When MgNiPdO$_4$ (Imma) is calculated with r2SCAN+U, the elastic constant C$_{44}$ is 79.0 GPa, the elastic constant C$_{55}$ is 70.5 GPa and the elastic constant C$_{66}$ is 35.0 GPa.
When Ba$_3$As$_2$P (P$\bar{6}$2m) is calculated with r2SCAN+rVV10 and r2SCAN, the elastic constant C$_{11}$ is 60.1 GPa, the elastic constant C$_{12}$ is 30.2 GPa, the elastic constant C$_{13}$ is 27.5 GPa, the elastic constant C$_{33}$ is 61.7 GPa and the elastic constant C$_{44}$ is 24.9 GPa.
We ran r2SCAN+rVV10 on AuSn2Se4 (Cc) and found that its elastic constant C$_{11}$ is 47.6 GPa, its elastic constant C$_{12}$ is 37.8 GPa, its elastic constant C$_{13}$ is 37.9 GPa, its elastic constant C$_{22}$ is 79.8 GPa, its elastic constant C$_{23}$ is 54.8 GPa and its elastic constant C$_{33}$ is 79.7 GPa.
When Y$_2$PdCuGa$_4$ (Amm2) is calculated with r2SCAN meta-GGA, the elastic constant C$_{11}$ is 167 GPa, the elastic constant C$_{12}$ is 86.7 GPa, the elastic constant C$_{13}$ is 44.4 GPa, the elastic constant C$_{22}$ is 181 GPa, the elastic constant C$_{23}$ is 58.2 GPa and the elastic constant C$_{33}$ is 186 GPa.
When Cs2CdSnTe4 (I-42m) is calculated with r2SCAN+rVV10, the elastic constant C$_{11}$ is 31.8 GPa, the elastic constant C$_{12}$ is 11.3 GPa, the elastic constant C$_{13}$ is 9.3 GPa, the elastic constant C$_{33}$ is 50.1 GPa, the elastic constant C$_{44}$ is 10.5 GPa and the elastic constant C$_{66}$ is 7.3 GPa.
We ran r2SCAN meta-GGA on Y$_2$(SO$_4$)$_3$ (yttrium sulphate) (C2/c) and found that its elastic constant C$_{44}$ is 23.8 GPa, its elastic constant C$_{55}$ is 35.1 GPa, its elastic constant C$_{66}$ is 32.3 GPa, its elastic constant C$_{15}$ is 17.4 GPa, its elastic constant C$_{25}$ is 10.6 GPa and its elastic constant C$_{35}$ is 8.1 GPa.
We ran r2SCAN meta-GGA on TaW (Cmme) and found that its elastic constant C$_{11}$ is 395 GPa, its elastic constant C$_{12}$ is 177 GPa, its elastic constant C$_{13}$ is 198 GPa, its elastic constant C$_{22}$ is 374 GPa, its elastic constant C$_{23}$ is 182 GPa and its elastic constant C$_{33}$ is 401 GPa.
When CaPdSn$_3$ (I4mm) is calculated with r2SCAN meta-GGA, the elastic constant C$_{11}$ is 73.4 GPa, the elastic constant C$_{12}$ is 56.8 GPa, the elastic constant C$_{13}$ is 62.4 GPa, the elastic constant C$_{33}$ is 85.7 GPa, the elastic constant C$_{44}$ is 15.8 GPa and the elastic constant C$_{66}$ is 20.0 GPa.
When PdAu$_2$In$_4$ (R$\bar{3}$m) is calculated with r2SCAN meta-GGA, the elastic constant C$_{11}$ is 91.5 GPa, the elastic constant C$_{12}$ is 77.3 GPa, the elastic constant C$_{13}$ is 68.6 GPa, the elastic constant C$_{33}$ is 138 GPa, the elastic constant C$_{44}$ is 30.5 GPa and the elastic constant C$_{14}$ is 5.5 GPa.
When C$_8$H$_{11}$FeO$_5$ (P2$_1$/m) is calculated with r2SCAN+rVV10, the elastic constant C$_{11}$ is 31.6 GPa, the elastic constant C$_{12}$ is 9.4 GPa, the elastic constant C$_{13}$ is 17.4 GPa, the elastic constant C$_{22}$ is 69.2 GPa, the elastic constant C$_{23}$ is 16.3 GPa and the elastic constant C$_{33}$ is 67.3 GPa.
When SrYSb (I4/mmm) is calculated with r2SCAN+rVV10, the elastic constant C$_{11}$ is 67.8 GPa, the elastic constant C$_{12}$ is 23.3 GPa, the elastic constant C$_{13}$ is 28.2 GPa, the elastic constant C$_{33}$ is 86.6 GPa, the elastic constant C$_{44}$ is 24.3 GPa and the elastic constant C$_{66}$ is 37.8 GPa.
We ran r2SCAN meta-GGA on ScNbO4 (Pnc2) and found that its elastic constant C$_{11}$ is 295 GPa, its elastic constant C$_{12}$ is 152 GPa, its elastic constant C$_{13}$ is 84.7 GPa, its elastic constant C$_{22}$ is 273 GPa, its elastic constant C$_{23}$ is 141 GPa and its elastic constant C$_{33}$ is 226 GPa.
We ran r2SCAN meta-GGA on LaMnFeGe$_2$ (I$\bar{4}$m2) and found that its elastic constant C$_{11}$ is 155 GPa, its elastic constant C$_{12}$ is 39.5 GPa, its elastic constant C$_{13}$ is 60.4 GPa, its elastic constant C$_{33}$ is 143 GPa, its elastic constant C$_{44}$ is 72.7 GPa and its elastic constant C$_{66}$ is 59.1 GPa.
We ran r2SCAN+rVV10 on NiPtS$_4$ (C2/m) and found that its elastic constant C$_{46}$ is -29.3 GPa.
We ran r2SCAN meta-GGA on YIn$_2$Al (P4/mmm) and found that its elastic constant C$_{11}$ is 116 GPa, its elastic constant C$_{12}$ is 38.8 GPa, its elastic constant C$_{13}$ is 40.4 GPa, its elastic constant C$_{33}$ is 116 GPa, its elastic constant C$_{44}$ is 36.8 GPa and its elastic constant C$_{66}$ is 37.3 GPa.
We ran r2SCAN meta-GGA on BaCaLaSbO$_6$ (P$\bar{1}$) and found that its elastic constant C$_{45}$ is -6.3 GPa, its elastic constant C$_{46}$ is -4.8 GPa and its elastic constant C$_{56}$ is 9.3 GPa.
When GdBiO$_3$ (Cm) is calculated with r2SCAN meta-GGA, the elastic constant C$_{44}$ is 30.5 GPa, the elastic constant C$_{55}$ is 24.2 GPa, the elastic constant C$_{66}$ is 22.5 GPa, the elastic constant C$_{15}$ is 6.3 GPa, the elastic constant C$_{25}$ is -0.4 GPa and the elastic constant C$_{35}$ is 12.5 GPa.
We ran r2SCAN meta-GGA on AgMg(SO$_4$)$_2$ (C2/m) and found that its elastic constant C$_{11}$ is 97.5 GPa, its elastic constant C$_{12}$ is 44.3 GPa, its elastic constant C$_{13}$ is 25.0 GPa, its elastic constant C$_{22}$ is 157 GPa, its elastic constant C$_{23}$ is 52.5 GPa and its elastic constant C$_{33}$ is 84.5 GPa.
When telluronevskite (Bi3TeSe2) (P-3m1) is calculated with r2SCAN+rVV10, the elastic constant C$_{11}$ is 78.2 GPa, the elastic constant C$_{12}$ is 24.9 GPa, the elastic constant C$_{13}$ is 22.8 GPa, the elastic constant C$_{33}$ is 35.9 GPa, the elastic constant C$_{44}$ is 19.7 GPa and the elastic constant C$_{14}$ is 10.9 GPa.
We ran r2SCAN meta-GGA on ScAl3N4 (Cm) and found that its elastic constant C$_{44}$ is 81.3 GPa, its elastic constant C$_{55}$ is 76.6 GPa, its elastic constant C$_{66}$ is 97.7 GPa, its elastic constant C$_{15}$ is -25.8 GPa, its elastic constant C$_{25}$ is -5.7 GPa and its elastic constant C$_{35}$ is -6.2 GPa.
We ran r2SCAN meta-GGA on CaIrGaAl (C2/m) and found that its elastic constant C$_{44}$ is 65.3 GPa, its elastic constant C$_{55}$ is 36.1 GPa, its elastic constant C$_{66}$ is 29.6 GPa, its elastic constant C$_{15}$ is -1.5 GPa, its elastic constant C$_{25}$ is 5.9 GPa and its elastic constant C$_{35}$ is 0.1 GPa.
When TiIrSn (Cm) is calculated with r2SCAN meta-GGA, the elastic constant C$_{46}$ is 0.9 GPa.
When K2LaP2S7 (P21/c) is calculated with r2SCAN+rVV10, the elastic constant C$_{44}$ is 11.5 GPa, the elastic constant C$_{55}$ is 19.7 GPa, the elastic constant C$_{66}$ is 7.0 GPa, the elastic constant C$_{15}$ is 7.6 GPa, the elastic constant C$_{25}$ is 3.8 GPa and the elastic constant C$_{35}$ is 9.8 GPa.
We ran r2SCAN meta-GGA on YTiTaO$_6$ (yttrium titanium tantalum oxide) (P2$_1$/c) and found that its elastic constant C$_{11}$ is 313 GPa, its elastic constant C$_{12}$ is 149 GPa, its elastic constant C$_{13}$ is 96.4 GPa, its elastic constant C$_{22}$ is 315 GPa, its elastic constant C$_{23}$ is 117 GPa and its elastic constant C$_{33}$ is 218 GPa.